Computed values

1. tetragonal Be6Hg32LiMoSe40 (space group P-4), (100) facet: r2SCAN+rVV10 surface energy 0.42 J/m²